{"compound": "BaY2O4", "space_group": "Pnma", "method": "r²SCAN+rVV10", "volumetric mass density [g/cm^3]": 5.83, "formation energy with respect to competing phases [meV/atom]": -38, "E_coh [eV atom⁻¹]": 6.82}
{"compound": "YZnSbS", "space_group": "R3̄m, No. 166", "method": "r²SCAN+D3(BJ)", "volumetric mass density [g/cm^3]": 5.297, "average nearest-neighbor distance ⟨d_NN⟩ [angstrom]": 2.678, "cell parameter a [angstrom]": 4.418, "length of lattice vector c [angstrom]": 34.28, "⟨d_NN⟩ (Sb site, 4-fold coordination) [angstrom]": 2.709}
{"compound": "Bi₃SeS₂", "space_group": "P3̄m1, No. 164", "method": "r²SCAN+D4", "volumetric mass density [g/cm^3]": 7.43, "formation energy with respect to competing phases [meV/atom]": 44}
{"compound": "a-GeSbTeSe (atomic ratio Ge:Sb:Te:Se = 5:24:17.8:53.2)", "method": "a learned potential", "specific mass [g/cm^3]": 5.098, "number density [atoms/nm³]": 31.471}
{"compound": "AgAlS2", "space_group": "P3m1", "method": "r2SCAN", "volumetric mass density [g/cm^3]": 4.51, "formation energy with respect to competing phases [meV/atom]": 75, "E_coh [eV atom⁻¹]": 3.93, "experiment": "AgAlS2 (chalcopyrite, I-42d): density = 3.94 g/cm³"}
{"compound": "CuZnSc₂GaO₆", "space_group": "C2/m, No. 12", "method": "r2SCAN", "volumetric mass density [g/cm^3]": 4.90, "formation energy with respect to competing phases [meV/atom]": 23, "E_coh [eV atom⁻¹]": 5.62}
{"compound": "intermetallic SrLaCu₂Sn₁₂", "space_group": "I4/mmm, No. 139", "method": "r2SCAN", "volumetric mass density [g/cm^3]": 6.637, "average nearest-neighbor distance ⟨d_NN⟩ [angstrom]": 2.957, "cell parameter a [angstrom]": 6.525, "length of lattice vector c [angstrom]": 20.89, "⟨d_NN⟩ (Sn site, 5-fold coordination) [angstrom]": 3.052}
{"compound": "amorphous Al92Zr8 oxide", "method": "r²SCAN+rVV10", "remark": "a learned potential made the glass", "gravimetric density [g/cm^3]": 3.436, "Young's modulus of elasticity [GPa]": 158.120, "mean number of nearest neighbours around a cation": 4.800, "bond length averaged over all bonds [angstrom]": 1.853, "ΔE_form [eV atom⁻¹]": -3.260}
{"compound": "KPtF3", "space_group": "Pm-3m", "method": "r2SCAN", "volumetric mass density [g/cm^3]": 5.999, "average nearest-neighbor distance ⟨d_NN⟩ [angstrom]": 2.339, "cell parameter a [angstrom]": 4.320, "⟨d_NN⟩ (Pt site, 6-fold coordination) [angstrom]": 2.160}
{"compound": "TiVO4", "space_group": "P-421m", "method": "r²SCAN+U", "volumetric mass density [g/cm^3]": 4.45, "formation energy with respect to competing phases [meV/atom]": 20}
{"compound": "a-Ti₁₈.₇Ta₁₂.₅O₆₈.₈", "method": "r²SCAN+rVV10", "remark": "a learned potential made the glass", "gravimetric density [g/cm^3]": 5.652, "Young's modulus of elasticity [GPa]": 98.198, "mean number of nearest neighbours around a cation": 5.564, "bond length averaged over all bonds [angstrom]": 1.943, "ΔE_form [eV atom⁻¹]": -3.161}
{"compound": "SrMnO2(SO4)", "space_group": "P-1", "method": "r²SCAN+U", "volumetric mass density [g/cm^3]": 3.91, "formation energy with respect to competing phases [meV/atom]": 99}
{"compound": "a-Si–B–O–N (35.6 at.% Si, 6.8 at.% B, 9.8 at.% O and 47.8 at.% N)", "method": "r²SCAN+rVV10", "remark": "a learned potential made the glass", "gravimetric density [g/cm^3]": 2.876, "Young's modulus of elasticity [GPa]": 218.459, "mean number of nearest neighbours around a cation": 3.845, "bond length averaged over all bonds [angstrom]": 1.693, "ΔE_form [eV atom⁻¹]": -1.301}
{"compound": "a-Zn₃₄.₂Al₁₂.₆O₅₃.₂", "method": "r²SCAN+rVV10", "remark": "a learned potential made the glass", "specific mass [g/cm^3]": 4.70}
{"compound": "Na₂Ge₂O₅", "space_group": "Ima2, No. 46", "method": "r2SCAN", "volumetric mass density [g/cm^3]": 4.63, "formation energy with respect to competing phases [meV/atom]": 101, "E_coh [eV atom⁻¹]": 4.50}
{"compound": "B82-Zr₂Al", "space_group": "P6₃/mmc, No. 194", "method": "r2SCAN", "volumetric mass density [g/cm^3]": 5.64, "E_coh [eV atom⁻¹]": 5.38, "electronic DOS g(E_F) [per eV per atom]": 0.845, "experiment": "Zr2Al (phase not stated): density = 5.654 g/cm³ (X-ray density)"}
{"compound": "SrAl₂S₄ (strontium aluminum sulfide)", "space_group": "I422, No. 97", "method": "r2SCAN", "volumetric mass density [g/cm^3]": 2.71, "E_coh [eV atom⁻¹]": 4.65}
{"compound": "LaScC₂ (lanthanum scandium carbide)", "space_group": "P4₂/mmc, No. 131", "method": "r²SCAN+rVV10", "volumetric mass density [g/cm^3]": 5.03, "formation energy with respect to competing phases [meV/atom]": 229, "E_coh [eV atom⁻¹]": 6.20, "electronic DOS g(E_F) [per eV per atom]": 0.51}
{"compound": "AgSbSe₃", "space_group": "Cmcm, No. 63", "method": "r2SCAN", "volumetric mass density [g/cm^3]": 6.144, "average nearest-neighbor distance ⟨d_NN⟩ [angstrom]": 2.577, "cell parameter a [angstrom]": 4.033, "lattice parameter b [angstrom]": 14.28, "length of lattice vector c [angstrom]": 8.758, "⟨d_NN⟩ (Sb site, 8-fold coordination) [angstrom]": 3.117}
{"compound": "lithium niobate-type ZnGeO₃", "method": "r2SCAN", "volumetric mass density [g/cm^3]": 6.48, "formation energy with respect to competing phases [meV/atom]": 81, "E_coh [eV atom⁻¹]": 4.43}
{"compound": "PdSn4O10", "space_group": "Pmn21", "method": "r2SCAN", "volumetric mass density [g/cm^3]": 6.98, "E_coh [eV atom⁻¹]": 4.61}
{"compound": "intermetallic RuRh", "space_group": "I4₁/amd, No. 141", "method": "r2SCAN", "volumetric mass density [g/cm^3]": 12.44, "average nearest-neighbor distance ⟨d_NN⟩ [angstrom]": 2.679, "cell parameter a [angstrom]": 3.794, "length of lattice vector c [angstrom]": 7.566, "⟨d_NN⟩ (Rh site, 12-fold coordination) [angstrom]": 2.680}
{"compound": "a-Al₂₅.₆Ti₇.₅Si₄.₅O₆₂.₄", "method": "r²SCAN+rVV10", "remark": "a learned potential made the glass", "specific mass [g/cm^3]": 3.26}
{"compound": "BaIrRhO6", "space_group": "P-31m", "method": "PBEsol", "remark": "doubtful", "volumetric mass density [g/cm^3]": 6.641}